DFT results

[r²SCAN with HSE06 band edges] strontium niobium oxide (SrNb2O4) [Pbcm, no. 57], H_i, in the growth limit that most favours this defect: formation energy in the +1 charge state with the Fermi level at the valence band maximum = 1.68 eV, formation energy in the -1 charge state with the Fermi level at the valence band maximum = 2.27 eV
[r²SCAN with HSE06 band edges] hafnium titanate (HfTiO4) [P-1, no. 2], V_O, most favourable growth environment for this defect, position 2i, (x, y, z) = (0.29, 0.04, 0.38) (remark: further charges may be stable): formation energy in the +2 charge state with the Fermi level at the valence band maximum = -5.47 eV, formation energy in the +1 charge state with the Fermi level at the valence band maximum = -2.03 eV, formation energy in the 0 charge state with the Fermi level at the valence band maximum = 1.67 eV
[r²SCAN with HSE06 band edges] delafossite copper scandium oxide [R-3m, no. 166], Cl_O, in the growth limit that most favours this defect (remark: further charges may be stable): formation energy in the +1 charge state with the Fermi level at the valence band maximum = 0.98 eV, formation energy in the -1 charge state with the Fermi level at the valence band maximum = 6.55 eV
[r²SCAN with HSE06 band edges] beta-potassium carbonate, O_i, in the growth limit that most favours this defect: formation energy in the +1 charge state with the Fermi level at the valence band maximum = 2.85 eV, formation energy in the 0 charge state with the Fermi level at the valence band maximum = 2.62 eV, formation energy in the -1 charge state with the Fermi level at the valence band maximum = 4.90 eV, formation energy in the -2 charge state with the Fermi level at the valence band maximum = 8.24 eV
[r²SCAN with HSE06 band edges] lanthanum gallium nitride (La2GaN3) [C2/c, no. 15], Mg_Ga, assuming phase equilibrium with the bulk decomposition products (remark: further charges may be stable): formation energy in the +1 charge state with the Fermi level at the valence band maximum = 2.57 eV, formation energy in the 0 charge state with the Fermi level at the valence band maximum = 1.68 eV, formation energy in the -1 charge state with the Fermi level at the valence band maximum = 1.86 eV
[r²SCAN with HSE06 band edges] cadmium zinc oxide (Cd2ZnO3) [Imm2, no. 44], Al_Zn, in the growth limit that most favours this defect (remark: further charges may be stable; Its formation energy is below zero at every Fermi level, so either the crystal takes up this defect in bulk, or a competing phase that would limit it isn't listed): formation energy in the +1 charge state with the Fermi level at the valence band maximum = -2.08 eV
[r²SCAN+rVV10 with HSE06 band edges] AgCu2TaSe4 [P-42m], Sm on Ag's site, in the growth that favours it most: formation energy in the +2 charge state with the Fermi level at the valence band maximum = 1.58 eV, formation energy in the +1 charge state with the Fermi level at the valence band maximum = 2.35 eV, formation energy in the 0 charge state with the Fermi level at the valence band maximum = 3.89 eV, formation energy in the -1 charge state with the Fermi level at the valence band maximum = 6.05 eV
[r²SCAN with HSE06 band edges] Rb2SbB3O8 [P21/c, no. 14], Si_Sb, in the growth limit that most favours this defect (remark: further charges may be stable): formation energy in the 0 charge state with the Fermi level at the valence band maximum = 2.41 eV, formation energy in the -1 charge state with the Fermi level at the valence band maximum = 5.05 eV
[r²SCAN+rVV10 with HSE06 band edges] Sb8Se9S3 [P-1, no. 2], V_S, most favourable growth environment for this defect, position 2i, (x, y, z) = (0.18, 0.94, 0.12) (remark: further charges may be stable): formation energy in the +2 charge state with the Fermi level at the valence band maximum = -0.57 eV, formation energy in the +1 charge state with the Fermi level at the valence band maximum = 0.34 eV, formation energy in the 0 charge state with the Fermi level at the valence band maximum = 1.13 eV, formation energy in the -1 charge state with the Fermi level at the valence band maximum = 2.21 eV, formation energy in the -2 charge state with the Fermi level at the valence band maximum = 3.20 eV
[r²SCAN with HSE06 band edges] L21 Ru2TiSn, N_Sn, in the growth limit that most favours this defect: formation energy in the -1 charge state with the Fermi level at the valence band maximum = 4.62 eV
[r²SCAN+rVV10 with HSE06 band edges] C2H8NNaO6P2 [P-1, no. 2], Cl_O, Wyckoff position 2i (0.24, 0.47, 0.63), chemical potentials set by the decomposition products: formation energy in the +1 charge state with the Fermi level at the valence band maximum = -1.77 eV, formation energy in the 0 charge state with the Fermi level at the valence band maximum = 2.96 eV, formation energy in the -1 charge state with the Fermi level at the valence band maximum = 7.06 eV
[r²SCAN with HSE06 band edges] ZnGaON [Pca21], Ga vacancy, in equilibrium with the phases into which the crystal would decompose (remark: further charges may be stable): formation energy in the -3 charge state with the Fermi level at the valence band maximum = 13.65 eV